Computed values

When Mg4PdAl in No. 97 is calculated with HSE12s+SOC, the conventional cell volume is 236.7 Å³, the number of atoms in the cell is 12 and the volume per atom is 19.73 Å³.
We ran PBE0 on SrO2 (strontium dioxide) in No. 139 and found that its cell volume is 83.70 Å³ and its number of formula units Z is 2.
When C14H18Br2At2N2 in No. 2 is calculated with DFT-LDA, the volume of the conventional unit cell (Z = 1) is 437.1 Å³.
We ran DFT-LDA on WCuAl4 in P4/mmm and found that its volume of the unit cell (6 atoms) is 99.21 Å³.
We ran EAM (force field) on TiMo7 in No. 65 and found that its cell volume V (Z = 2) is 253.3 Å³.
When CaLaO4 in Cm is calculated with DFT (PBEsol), the conventional cell volume is 174.9 Å³ and the number of atoms in the cell is 12.
When Y3Ga8 in Immm is calculated with r²SCAN+rVV10, the cell volume V is 432.1 Å³ and the number of formula units Z is 2.
We ran r2SCAN meta-GGA on Nb3P in No. 121 and found that its unit cell volume (Z = 8) is 527.5 Å³ and its volume per atom is 16.48 Å³.
When Ti3Si3N8 in No. 174 is calculated with PET-OMat-S (machine-learned potential), the conventional cell volume (14 atoms) is 172.6 Å³.
We ran r2SCAN meta-GGA on Sr26ScO27 in No. 225 and found that its volume of the unit cell (Z = 4) is 3640 Å³.
We ran PBE+D3 on AlB3N4 in No. 44 and found that its cell volume V (16 atoms) is 163.1 Å³.
We ran vdW-DF-cx on ScHfAl4 in No. 216 and found that its volume of the conventional unit cell (Z = 4) is 417.9 Å³.